First-principles data

With r2SCAN+D3(BJ), we obtain for BaTiF6 in Cmme a volume of the unit cell (32 atoms) of 437.9 Å³.
Calculations on NiTiB6N6F6 in P-3 with r2SCAN+rVV10 yield a unit cell volume (Z = 4) of 813.6 Å³.
With r2SCAN, we obtain for K2(OH)Cl in P21/m, no. 11 a unit cell volume of 209.6 Å³ and a number of atoms in the cell of 10.
With PBE, we obtain for the potassium copper indium selenide K2CuIn3Se6 in C2/c, no. 15 a unit cell volume of 2979 Å³ and a number of formula units Z of 8.
Calculations on Cs2InAs in Amm2 with r2SCAN+rVV10 yield a volume of the unit cell (Z = 2) of 341.2 Å³.
With rev-vdW-DF2, we obtain for ordered Sn0.75Ge0.25SSe in P-3m1, no. 164 a unit cell volume (12 atoms) of 284.5 Å³.
Calculations on the rubidium cobalt iron fluoride RbCoFeF7 in Pc, no. 7 with r2SCAN+U yield a volume of the unit cell of 283.6 Å³ and a number of atoms in the cell of 20.
With r2SCAN+rVV10, we obtain for the potassium calcium scandium chloride KCaScCl6 in P-31c, no. 163 a volume of the conventional unit cell (Z = 2) of 520.9 Å³ and a volume per atom of 28.94 Å³.
With PBEsol, we obtain for ordered InP0.4As0.6 in I-4m2, no. 119 a volume of the unit cell (20 atoms) of 540.9 Å³.
With r2SCAN, we obtain for the europium scandium niobium oxide Eu2ScNbO6 in C2/m, no. 12 a unit cell volume of 258.8 Å³, a number of atoms in the cell of 20 and a volume per atom of 12.94 Å³.
With PET-OMat-S (machine-learned potential), we obtain for ScAl2N3 in Immm a unit-cell volume of 114.8 Å³, a number of atoms in the cell of 12 and a volume per atom of 9.569 Å³.
Calculations on monoclinic copper germanium sulfide with PET-OMat-S+D3(BJ) (machine-learned potential) yield a unit cell volume of 431.9 Å³ and a number of formula units Z of 4.
Calculations on the calcium gold silicide CaAu2Si2 in I4/mmm, no. 139 with r2SCAN+rVV10 yield a unit-cell volume (10 atoms) of 186.9 Å³.
Calculations on the magnesium indium plutonium chloride MgInPuCl6 in P-31c, no. 163 with r2SCAN+U yield a unit cell volume (Z = 2) of 557.8 Å³ and a volume per atom of 30.99 Å³.
With r2SCAN, we obtain for CdHfO3 (cadmium hafnate) in R-3, no. 148 a unit-cell volume (hexagonal axes, Z = 6) of 394.1 Å³.
Calculations on ZrTeSe in Cm, no. 8 with LDA yield a unit cell volume of 277.3 Å³ and a number of atoms in the cell of 12.
Calculations on the hafnium cobalt nickel silicide Hf2CoNiSi4 in Pm, no. 6 with HSE06 yield a unit-cell volume of 110.2 Å³ and a number of atoms in the cell of 8.
With r2SCAN, we obtain for La8Ir24AuGa15 in Cmm2 a unit cell volume of 1704 Å³ and a number of atoms in the cell of 96.
Calculations on LaCoIrGe2 in I-4m2 with r2SCAN yield a cell volume V of 182.8 Å³, a number of atoms in the cell of 10 and a volume per atom of 18.28 Å³.
With PBEsol, we obtain for the Mn-Fe-Co-Ni compound MnFeCo2Ni6 in P21/m, no. 11 a unit cell volume of 213.3 Å³, a number of atoms in the cell of 20 and a volume per atom of 10.67 Å³.
Calculations on SrCaSSe in R3m with r2SCAN yield a cell volume (hexagonal axes) of 323.2 Å³, a number of formula units Z of 3 and a volume per atom of 26.93 Å³.
Calculations on the Y-Au-In compound YAu2In2 in I4/mmm, no. 139 with PET-OMat-S (machine-learned potential) yield a unit-cell volume (10 atoms) of 232.4 Å³.
Calculations on SnGe2O6 in C2/c, no. 15 with r2SCAN yield a volume of the unit cell of 478.4 Å³ and a number of formula units Z of 4.
With PBE+U, we obtain for the potassium copper cobalt oxide K8Cu3Co2O10 in Cm, no. 8 a volume of the conventional unit cell of 811.0 Å³ and a number of formula units Z of 2.